Simulation summary

hexagonal CsZnAs (P6₃/mmc, No. 194) by an independent-particle absorption spectrum (r2SCAN+rVV10, shifted to HSE06's gap) => refractive-index anisotropy at 589 nm 0.890, refractive index n (λ = 589 nm) 3.14, calculated optical absorption edge minus bandgap 0.05 eV
triclinic Cs₂BeCrCl₆ (P-1, No. 2) by r2SCAN+rVV10 => ρ 3.24 g cm⁻³, energy above the convex hull of competing phases 8 meV atom⁻¹, E_coh per atom 3.66 eV atom⁻¹
tetragonal Mn₂Fe₂Ge (I4/mmm, No. 139), transition: Néel by PBE linear response, mean field => Néel temperature in the mean-field approximation (linear response) 1358 K
orthorhombic CsPbPSe₄ (Pnma, No. 62) by r2SCAN+rVV10 => magnetic moment 0.0 Bohr magnetons per atom